DFT results

* tetragonal RbCsCl₂F₈ (I4̄, tetragonal): DFT-r2SCAN cell volume per atom 17.9 Å³/atom
* Zn2TeSe (P3m1): GW (G0W0@r2SCAN) calculated minimum direct band gap 1.85 eV, Z factor at the valence band edge 0.79, QP weight at the CBM 0.80, calculated band gap with SOC 1.59 eV, calculated SOC-corrected minimum direct gap 1.59 eV; vs experiment: ZnSe0.5Te0.5 (alloy, F-43m): band gap = 2.12 eV, band gap = 2.3 eV
* monoclinic Ag₂TlIBr₂ (P2₁/m, monoclinic): r2SCAN+rVV10 I quadrupolar coupling magnitude 496 MHz, frequency of the uppermost I NQR line 147 MHz
* Mg2NiPd (Fm-3m): DFT-r2SCAN Im ε_inter at ħω = 3 eV 8.6, Im ε_inter at ħω = 5 eV 3.6
* monoclinic SrUO₈Te₂ (C2/m, monoclinic): r2SCAN+rVV10 calculated SOC-corrected minimum direct gap 2.25 eV
* I4/mmm In(101) on Pm-3m BaNbO3(111): r2SCAN+rVV10 work of separation 2.10 J/m^2, shortest nearest-neighbor distance across the interface 2.97 Å, contact potential difference Φ(In) − Φ(BaNbO₃) -0.131 eV
* NiAu2In (P4/mmm), on the lattice of PdAu2In: DFT-r2SCAN mean density of states in a window of roughly ±0.2 eV centred on EF 0.496 states/eV per atom, ⟨vF⟩ 5.921 10⁵ m/s, spin polarization around the Fermi energy -9.78 %, maximum local spin moment 0.316 μ_B, Drude plasma energy ħω_p averaged over directions 5.976 eV, bare in-plane plasma frequency ωp,ab 6.330 eV
* Mg2Ir5AlSi2 (P4/mbm): DFT-r2SCAN plasma energy 3.60 eV, Fermi velocity vF (rms) 4.86 ×10⁵ m/s, ρλ 20.7 ×10⁻¹⁶ Ω m², minimum plasma frequency 2.61 eV, largest principal value of ωp 5.03 eV, ρλ along the most favorable axis 10.2 ×10⁻¹⁶ Ω m²
* tetragonal HgMgTe₂ (P4̄m2, tetragonal): r2SCAN+SOC (remark: The undoped crystal's own electrons and holes change the coefficient by 10 μV/K or more up to 10¹⁸ per cm³ at 900 K, and the second set's often at heavier doping and lower temperature too. Those values hang on the gap, and on giving electrons and holes the same relaxation time. r2SCAN usually makes a gap too narrow. HSE06 gives these bands a gap of 1.13 eV) thermopower S (undoped, a direction, 600 K) -495 μV K⁻¹, thermopower S (undoped, a direction, 900 K) -329 μV K⁻¹, Seebeck coefficient along c at zero doping and T = 600 K -468 μV K⁻¹, Seebeck coefficient along c at zero doping and T = 900 K -311 μV K⁻¹
* ZrS₂ monolayer contacted by Cr(110): r2SCAN+rVV10 with HSE06 band edges (remark: the sheet didn't stay whole; this method failed a lab check: a barrier's change between two contacts, against spectra) ΦBn 0.669 eV, ΦBp 1.317 eV
* (010) monoclinic NbScSr₂O₆ surface (P2₁/c, monoclinic), 2 O termination above Sr₂ScNbO₂: DFT-r2SCAN change in distance of the outermost O atoms from the slab midplane on relaxation -0.31 Å
* monazite-type YPO₄, at a temperature of 300 K: DFT-r2SCAN median MFP of heat-carrying phonons 16 nm, median heat-carrier speed 3.2 km s⁻¹, κ-weighted median phonon relaxation time 4.4 ps
* tetragonal NiCaAsN (P4/nmm, tetragonal): DFT-r2SCAN cell volume per atom 14.8 Å³/atom
* hexagonal Ti₅Ge₃ (P6₃/mcm, hexagonal), As at infinite dilution: DFT-r2SCAN (remark: it replaces Ge) dissolution energy at saturation 0.01 eV, solute misfit volume -0.9 Å³ per solute atom
* Cs3SbS4 (Pnma): r2SCAN+rVV10 rms atomic displacement of cesium per Cartesian direction at 0 K 0.053 Å, rms atomic displacement of antimony per Cartesian direction at 0 K 0.042 Å, rms atomic displacement of sulfur per Cartesian direction at 0 K 0.065 Å
* cubic ScFeBa₂O₆ (Fm3̄m, cubic): r2SCAN+U shear modulus 97.9 GPa, E 241 GPa, Poisson's ratio ν 0.23, crystallographic density Dx 6.09 g/cc, bulk modulus −V(∂P/∂V) 150 GPa, universal anisotropy index A^U 0.05